Calculated properties

Task: estimate the r2SCAN+rVV10 result for RaAgAs (P63/mmc).
Answer: conventional cell volume (6 atoms) 174.4 Å³ and volume per atom 29.06 Å³